* YMg11Pd (C2/m): DFT-r2SCAN energy above the convex hull 20 meV per atom, atomization energy per atom 2.23 eV per atom, Fermi-level density of states 0.51 per eV per atom, unrenormalized Sommerfeld coefficient γ$_0$ 15.5 mJ/(mol K²), theoretical density 2.67 g/cm3
* TiCoNiGa (#216): DFT-r2SCAN energy above the convex hull 0.0 meV per atom, atomization energy per atom 4.77 eV per atom, Fermi-level density of states 0.21 per eV per atom, unrenormalized Sommerfeld coefficient γ$_0$ 1.96 mJ/(mol K²), theoretical density 7.82 g/cm3
* Y$_2$ZrPt$_2$ (#127): DFT-r2SCAN energy above the convex hull 99 meV per atom, atomization energy per atom 6.08 eV per atom, Fermi-level density of states 0.94 per eV per atom, unrenormalized Sommerfeld coefficient γ$_0$ 11.05 mJ/(mol K²), theoretical density 9.66 g/cm3, energy of formation including the spin-orbit interaction -1.013 eV per atom
* Bi$_2$Sb$_2$Te$_3$ (#166): r2SCAN+rVV10 energy above the convex hull 95 meV per atom, atomization energy per atom 2.70 eV per atom, Fermi-level density of states 0.04 per eV per atom, unrenormalized Sommerfeld coefficient γ$_0$ 0.56 mJ/(mol K²), theoretical density 7.42 g/cm3, energy of formation including the spin-orbit interaction -0.085 eV per atom
* Sc$_2$Pd$_2$Au (#127): DFT-r2SCAN energy above the convex hull 55 meV per atom, atomization energy per atom 4.78 eV per atom, Fermi-level density of states 0.72 per eV per atom, unrenormalized Sommerfeld coefficient γ$_0$ 8.45 mJ/(mol K²), theoretical density 9.15 g/cm3, energy of formation including the spin-orbit interaction -0.853 eV per atom
* Ca$_2$CuSi (#38): DFT-r2SCAN energy above the convex hull 61 meV per atom, atomization energy per atom 3.54 eV per atom, Fermi-level density of states 0.47 per eV per atom, unrenormalized Sommerfeld coefficient γ$_0$ 4.44 mJ/(mol K²), theoretical density 2.96 g/cm3
* NiPd$_5$Pt$_6$ (#71): DFT-r2SCAN energy above the convex hull 17 meV per atom, atomization energy per atom 4.99 eV per atom, Fermi-level density of states 1.27 per eV per atom, unrenormalized Sommerfeld coefficient γ$_0$ 35.9 mJ/(mol K²), theoretical density 16.45 g/cm3, energy of formation including the spin-orbit interaction -0.050 eV per atom
* BaAuBi (#187): r2SCAN+rVV10 energy above the convex hull 27 meV per atom, atomization energy per atom 3.75 eV per atom, Fermi-level density of states 0.09 per eV per atom, unrenormalized Sommerfeld coefficient γ$_0$ 0.66 mJ/(mol K²), theoretical density 9.23 g/cm3, energy of formation including the spin-orbit interaction -0.875 eV per atom
* Y$_8$AuSb$_3$Te$_4$ (#166): r2SCAN+rVV10 energy above the convex hull 27 meV per atom, atomization energy per atom 5.00 eV per atom, Fermi-level density of states 0.41 per eV per atom, unrenormalized Sommerfeld coefficient γ$_0$ 15.4 mJ/(mol K²), theoretical density 6.38 g/cm3, energy of formation including the spin-orbit interaction -1.446 eV per atom
* Co$_2$NiSi (#225): DFT-r2SCAN energy above the convex hull 72 meV per atom, atomization energy per atom 4.94 eV per atom, Fermi-level density of states 0.95 per eV per atom, unrenormalized Sommerfeld coefficient γ$_0$ 9.00 mJ/(mol K²), theoretical density 8.01 g/cm3
* Ba$_8$ZnGe$_2$ (#12): DFT-r2SCAN energy above the convex hull 57 meV per atom, atomization energy per atom 2.65 eV per atom, Fermi-level density of states 0.36 per eV per atom, unrenormalized Sommerfeld coefficient γ$_0$ 9.3 mJ/(mol K²), theoretical density 4.58 g/cm3
* Y$_3$CuGa$_3$Sn$_2$ (#189): DFT-r2SCAN energy above the convex hull 109 meV per atom, atomization energy per atom 4.09 eV per atom, Fermi-level density of states 0.34 per eV per atom, unrenormalized Sommerfeld coefficient γ$_0$ 7.29 mJ/(mol K²), theoretical density 6.56 g/cm3, energy of formation including the spin-orbit interaction -0.612 eV per atom